Simulation summary

## CsLi2Cl2I [P21/m]
PBEsol results
volume of the unit cell (Z = 2): 366.7 Å³

## Co7In [Fm-3m, #225]
HSEsol results
unit-cell volume (32 atoms): 386.0 Å³